{"compound": "ZrTiTa₂Si₈", "space_group": "Amm2", "system": "neutral Ti antisite on the Si site (Ti_Si) (next to 4 Si, 2 Ta and 2 Ti), 36-atom cell, from the pure elements", "method": "r2SCAN", "formation energy [eV]": 0.4}
{"compound": "Co2Te2BrCl", "space_group": "Pmm2", "method": "r²SCAN+rVV10", "computed band gap including spin-orbit coupling [eV]": 0.00}